Computed values

Within r²SCAN, ScYLi₂S₄ in P2/m, No. 10 is found to have a cell volume V (Z = 1) of 153.5 Å³.
Within rMS-RPBEl, Al₃Mo₂ in I4/mmm, No. 139 is found to have a volume of the conventional unit cell (Z = 2) of 154.5 Å³.